First-principles data

r2SCAN gives Sc4CN (P2/m) a resistivity times mean free path along worst axis of 21.3 ×10⁻¹⁶ Ω m².
r2SCAN predicts that Cu2Ta3S6 (Cmc21) has a resistivity times mean free path along worst axis of 60.6 ×10⁻¹⁶ Ω m².
r2SCAN gives YZrRhIr (P4mm) a resistivity times mean free path along worst axis of 10.9 ×10⁻¹⁶ Ω m².
r2SCAN predicts that HfTiGe (I4/mmm) has a resistivity times mean free path along worst axis of 40.3 ×10⁻¹⁶ Ω m².
r2SCAN gives YbIrGe (Pnma) a resistivity times mean free path along worst axis of 38.1 ×10⁻¹⁶ Ω m².
r2SCAN predicts that TiRu6Ga5 (Cmmm) has a resistivity times mean free path along worst axis of 11.8 ×10⁻¹⁶ Ω m².
r2SCAN gives BaMg2InSn (P4/nmm) a resistivity times mean free path along worst axis of 173 ×10⁻¹⁶ Ω m².
r2SCAN predicts that La2Co4GeSi3 (P4mm) has a resistivity times mean free path along worst axis of 18.7 ×10⁻¹⁶ Ω m².
r2SCAN predicts that Ca2PdIn3 (Pmm2) has a resistivity times mean free path along worst axis of 29.2 ×10⁻¹⁶ Ω m².
r2SCAN predicts that Sc6Rh5Al7 (P63/mcm) has a resistivity times mean free path along worst axis of 40.4 ×10⁻¹⁶ Ω m².
r2SCAN predicts that Sc2CoCuSn2 (P3m1) has a resistivity times mean free path along worst axis of 53.0 ×10⁻¹⁶ Ω m².
r2SCAN gives Ca2YPtO6 (P21/c) a resistivity times mean free path along worst axis of 73.6 ×10⁻¹⁶ Ω m² and a spin polarisation of current of -100 %.
r2SCAN gives Y5Zn4Ga (P4/mmm) a resistivity times mean free path along worst axis of 23.5 ×10⁻¹⁶ Ω m².
r2SCAN gives Mg5Pd3 (I4/mcm) a resistivity times mean free path along worst axis of 13.4 ×10⁻¹⁶ Ω m².
r2SCAN gives Sr2Cu6Sb5 (I4/mmm) a resistivity times mean free path along worst axis of 44.9 ×10⁻¹⁶ Ω m².
r2SCAN predicts that VCoIr (P63/mmc) has a resistivity times mean free path along worst axis of 32.0 ×10⁻¹⁶ Ω m².
r2SCAN gives Sc6ZnSb2 (P-62m) a resistivity times mean free path along worst axis of 61.9 ×10⁻¹⁶ Ω m² and a spin polarisation of current of 51 %.
r2SCAN gives LaNiAuSn2 (P4/nmm) a resistivity times mean free path along worst axis of 25.3 ×10⁻¹⁶ Ω m².
r2SCAN predicts that Cr2Co3Ir3 (Pm) has a resistivity times mean free path along worst axis of 15.8 ×10⁻¹⁶ Ω m² and a spin polarisation of current of -35 %.
r2SCAN predicts that BaTiRuP2 (I-4m2) has a resistivity times mean free path along worst axis of 66.8 ×10⁻¹⁶ Ω m².
r2SCAN predicts that MgIr2B2 (Fddd) has a resistivity times mean free path along worst axis of 202 ×10⁻¹⁶ Ω m².
r2SCAN predicts that Zr6Cu5Al (Immm) has a resistivity times mean free path along worst axis of 25.0 ×10⁻¹⁶ Ω m² and a spin polarisation of current of -24 %.
r2SCAN predicts that BaIn (Cmmm) has a resistivity times mean free path along worst axis of 55.5 ×10⁻¹⁶ Ω m².
r²SCAN+U gives Ni3Fe2Sb(PO4)6 (R3) a resistivity times mean free path along worst axis of 301 ×10⁻¹⁶ Ω m² and a spin polarisation of current of 100 %.
r2SCAN predicts that HoTi2Ga4 (I4/mmm) has a resistivity times mean free path along worst axis of 23.7 ×10⁻¹⁶ Ω m².
r2SCAN gives Ni3Pd3Sn2 (Pmmm) a resistivity times mean free path along worst axis of 45.8 ×10⁻¹⁶ Ω m².
r2SCAN predicts that PrCoAl4 (Pmma) has a resistivity times mean free path along worst axis of 58.6 ×10⁻¹⁶ Ω m².
r2SCAN predicts that Ca3ZnIn2 (Cmmm) has a resistivity times mean free path along worst axis of 12.8 ×10⁻¹⁶ Ω m².
r²SCAN+rVV10 predicts that BiCu2Te2 (P63/mmc) has a resistivity times mean free path along worst axis of 26.5 ×10⁻¹⁶ Ω m².
r2SCAN predicts that Ca7Pd4Sn13 (P4/m) has a resistivity times mean free path along worst axis of 48.3 ×10⁻¹⁶ Ω m².
r2SCAN gives LiAcMgPt2 (I-4m2) a resistivity times mean free path along worst axis of 19.0 ×10⁻¹⁶ Ω m².
r2SCAN predicts that Ca6PdAg5 (Cmmm) has a resistivity times mean free path along worst axis of 11.1 ×10⁻¹⁶ Ω m².